Calculated properties

Sn2NiMg in Cmcm by r2SCAN → formation energy relative to the convex hull 90 meV per atom, cohesive energy Ec 3.34 eV atom⁻¹, total DOS at the Fermi energy 0.37 per eV per atom, bare linear specific-heat coefficient γb 3.52 mJ/(mol K²), density 6.74 g/cm³, formation energy E_f calculated with spin–orbit coupling (SOC) -0.113 eV atom⁻¹
Pd2Cr2W3MoN2 in Fmmm by PBEsol+DMFT → electronic specific-heat coefficient γ 31.71 mJ/(mol K²)
Nb3C2 in P4/mbm by PBEsol+DMFT → electronic specific-heat coefficient γ 5.585 mJ/(mol K²)
BaNbP2 in R-3m by PBEsol+DMFT → electronic specific-heat coefficient γ 8.616 mJ/(mol K²)
Ba4RhTeI2 in P2/m by r²SCAN+rVV10 → formation energy relative to the convex hull 13 meV per atom, cohesive energy Ec 3.93 eV atom⁻¹, total DOS at the Fermi energy 0.47 per eV per atom, bare linear specific-heat coefficient γb 8.96 mJ/(mol K²), density 5.22 g/cm³, formation energy E_f calculated with spin–orbit coupling (SOC) -1.404 eV atom⁻¹
Au5Y4La in P4/mmm by r2SCAN → formation energy relative to the convex hull 47 meV per atom, cohesive energy Ec 4.65 eV atom⁻¹, total DOS at the Fermi energy 0.57 per eV per atom, bare linear specific-heat coefficient γb 13.4 mJ/(mol K²), density 10.35 g/cm³, formation energy E_f calculated with spin–orbit coupling (SOC) -0.926 eV atom⁻¹
VTi2Ge6 in C222, (001) surface, 6.7 Å film by PBEsol+DMFT → electronic specific-heat coefficient γ 26.208 mJ/(mol K²)
crednerite MnCuO2 by r²SCAN+U → S_vib(50 K) 7.6 J/(mol K), S_vib(100 K) 24.8 J/(mol K), S_vib(200 K) 58.4 J/(mol K), S_vib(298 K) 86.4 J/(mol K), S_vib(600 K) 146.8 J/(mol K), S_vib(1000 K) 195.6 J/(mol K)